formula, space group, method, remark, result
Ti4Ni4In2BiSb, I-4, r²SCAN, -, unit cell volume 419.1 Å³; number of formula units Z 2
half-Heusler LaPtBi, -, LDA, -, cell volume 318.1 Å³; number of atoms in the cell 12; volume per atom 26.51 Å³
MnRh2Al3, P4/mmm, r²SCAN, doubtful, unit cell volume 80.19 Å³; number of formula units Z 1
patronite VS4, C2/c, r²SCAN+rVV10, -, conventional cell volume 840.8 Å³; number of atoms in the cell 40
HfPtSe3Te, C2/m, rev-vdW-DF2, -, conventional cell volume (Z = 4) 593.7 Å³
CaMgB8, Pmn2_1, MACE-MPA-0 (machine-learned potential), -, cell volume 187.2 Å³; number of atoms in the cell 20
Y3ScAl4, Im-3m, PET-OMAD-S (machine-learned potential), -, cell volume V (16 atoms) 347.7 Å³
Ti5Si, Cmmm, HSE, -, unit cell volume 192.7 Å³; number of atoms in the cell 12
Sc2InAlO6, P-6m2, SevenNet-l3i5 (machine-learned potential), -, volume of the unit cell (10 atoms) 120.3 Å³; volume per atom 12.03 Å³
tetragonal Cd3P2, -, LDA, -, unit cell volume (Z = 8) 894.0 Å³; volume per atom 22.35 Å³
Ta3Co5, Cmmm, r²SCAN, -, unit cell volume 206.2 Å³; number of atoms in the cell 16
CsMgSiTe3, P-31m, r²SCAN+rVV10, -, cell volume (12 atoms) 432.8 Å³
ZrNb2N3, C2/m, GGA-PBE, -, cell volume (Z = 4) 269.4 Å³
B2 MoW, Pm-3m, GGA-PBE, -, unit cell volume 31.85 Å³; number of atoms in the cell 2
Fe2O3, P3_121, GGA-PBE, -, unit cell volume (Z = 3) 217.1 Å³; volume per atom 14.47 Å³
L12 ScGa3, -, GGA-PBEsol, -, cell volume V (4 atoms) 66.46 Å³
Mg3RuPd2Pb3, P-62m, GGA-PBEsol, -, volume of the conventional unit cell (9 atoms) 175.7 Å³
Hf3Fe, Pm-3n, HSE, not the ground state, cell volume (Z = 2) 162.5 Å³
MnNi2Rh, I-4m2, r²SCAN, -, conventional cell volume (8 atoms) 96.48 Å³
Ho2PdGe6, Amm2, r²SCAN, -, volume of the conventional unit cell 354.4 Å³; number of atoms in the cell 18; volume per atom 19.69 Å³
Ti6O, P-31m, GFN1-xTB (tight binding), -, unit cell volume (Z = 1) 110.8 Å³
HfMnCo4Al2, P4/mmm, r²SCAN, -, volume of the conventional unit cell 99.52 Å³; number of formula units Z 1; volume per atom 12.44 Å³
wurtzite GaN, P63mc, GFN1-xTB (tight binding), -, unit cell volume 51.83 Å³; number of formula units Z 2
PrSmS3, Pnma, r²SCAN+rVV10, -, cell volume (Z = 4) 468.8 Å³; volume per atom 23.44 Å³
SrEuP2O6, P3m1, r²SCAN, -, unit-cell volume 140.0 Å³; number of atoms in the cell 10; volume per atom 14.00 Å³
ZrC, R3m, r²SCAN, -, unit cell volume (hexagonal axes) 1079 Å³; number of atoms in the cell 66; volume per atom 16.35 Å³
Ba3Al2, P-3m1, PET-OMAD-S (machine-learned potential), -, volume of the unit cell (5 atoms) 199.9 Å³
SrCuBi, P-6m2, r²SCAN, -, volume of the conventional unit cell 84.24 Å³; number of atoms in the cell 3
MnGa2Se4, I-42m, r²SCAN, -, conventional cell volume 349.3 Å³; number of atoms in the cell 14
Mg2Y3Hf, P4/mmm, r²SCAN, -, cell volume V 165.3 Å³; number of atoms in the cell 6
Ti, Pm-3n, MACE-MPA-0 (machine-learned potential), -, conventional cell volume 138.1 Å³; number of atoms in the cell 8; volume per atom 17.27 Å³
SnGeSi4N8, Pm, GGA-PBE, -, unit cell volume (14 atoms) 167.0 Å³